Calculated properties

Task: estimate the r2SCAN result for Lu2CuAl3 (space group R-3m).
Answer: unit-cell volume (hexagonal axes, 18 atoms) 327.1 Å³

Task: estimate the r2SCAN result for La5Ta2O12 (space group C2/m).
Answer: unit-cell volume (38 atoms) 593.2 Å³

Q: What does LDA give for PbCdSn$_2$Se$_4$ (lead cadmium tin selenide) (space group P2/m, monoclinic)?
A: The unit-cell volume is 200.4 Å³ and the number of formula units Z is 1.

Task: estimate the rigid-ion Morse (force field) result for MgZnO2 (space group Pmma).
Answer: unit-cell volume 148.6 Å³, number of formula units Z 4 and volume per atom 9.287 Å³

Task: estimate the PBEsol result for CaLa$_2$Pt$_3$ intermetallic (space group P4/mmm, tetragonal).
Answer: unit-cell volume 135.5 Å³, number of atoms in the cell 6 and volume per atom 22.58 Å³

Task: estimate the PET-OMat-S+D3(BJ) (machine-learned potential) result for C$_4$H$_8$N$_{10}$O$_8$ (space group P$\bar{1}$, triclinic) (remark: doubtful: it relaxed to a cell whose proportions differ from the given one's by over 8%).
Answer: unit-cell volume (30 atoms) 302.0 Å³

Q: What does r2SCAN give for Ta$_2$N$_3$ (tantalum nitride) (space group Immm, orthorhombic)?
A: The unit-cell volume (10 atoms) is 119.8 Å³ and the volume per atom is 11.98 Å³.

Task: estimate the r²SCAN+rVV10 result for BN (space group P-6m2).
Answer: unit-cell volume 34.96 Å³ and number of formula units Z 2

Q: What does r2SCAN give for Ag2GaAlTe4 (space group I-4)?
A: The unit-cell volume is 491.5 Å³ and the number of formula units Z is 2.

Task: estimate the r²SCAN+rVV10 result for Fe2Nb5VSe20 (space group Pm).
Answer: unit-cell volume (28 atoms) 610.4 Å³ and volume per atom 21.80 Å³

Q: What does r²SCAN+rVV10 give for MgIn2O4 (space group Imma)?
A: The unit-cell volume is 347.8 Å³ and the number of formula units Z is 4.

Task: estimate the r2SCAN result for MgPt$_5$Ag$_2$ intermetallic (space group I4/mmm, tetragonal).
Answer: unit-cell volume (Z = 2) 250.9 Å³

Q: What does r2SCAN give for InGaAlBSb$_4$ (space group I$\bar{4}$, tetragonal)?
A: The unit-cell volume is 437.4 Å³ and the number of formula units Z is 2.

Task: estimate the PET-OMat-S+D3(BJ) (machine-learned potential) result for Ge$_3$SiO$_8$ (space group Immm, orthorhombic).
Answer: unit-cell volume 219.7 Å³ and number of formula units Z 2

Q: What does SCAN give for NaYS2 (space group R-3m)?
A: The unit-cell volume (hexagonal axes, 12 atoms) is 268.7 Å³.

Q: What does r²SCAN+rVV10 give for GaAl$_3$N$_2$P$_2$ (space group P3m1, trigonal)?
A: The unit-cell volume is 121.9 Å³ and the number of formula units Z is 1.

Q: What does PBE give for LaPtZnGa intermetallic (space group R3m, rhombohedral)?
A: The unit-cell volume (hexagonal axes) is 262.5 Å³ and the number of formula units Z is 3.

Q: What does WC give for Hf$_5$Mo$_4$ intermetallic (space group P$\bar{3}$m1, trigonal)?
A: The unit-cell volume is 165.3 Å³, the number of atoms in the cell is 9 and the volume per atom is 18.36 Å³.

Q: What does r2SCAN give for CaZnF4 (space group I41/a)?
A: The unit-cell volume is 303.6 Å³, the number of formula units Z is 4 and the volume per atom is 12.65 Å³.

Q: What does r²SCAN+rVV10 give for Cd2TeS (space group P3m1)?
A: The unit-cell volume (4 atoms) is 118.4 Å³.

Task: estimate the MACE-MPA-0 (machine-learned potential) result for Y4MgAg (space group P4/mmm).
Answer: unit-cell volume 171.0 Å³, number of formula units Z 1 and volume per atom 28.50 Å³

Q: What does r2SCAN give for Sr$_2$Au intermetallic (space group I4/mcm, tetragonal)?
A: The unit-cell volume is 431.1 Å³ and the number of formula units Z is 4.

Task: estimate the optB86b-vdW result for Li$_2$MgHgSb$_2$ (lithium magnesium mercury antimonide) (space group I$\bar{4}$2d, tetragonal).
Answer: unit-cell volume (24 atoms) 591.4 Å³

Task: estimate the r²SCAN+U result for FePdF6 (space group C2/m).
Answer: unit-cell volume 582.1 Å³, number of atoms in the cell 32 and volume per atom 18.19 Å³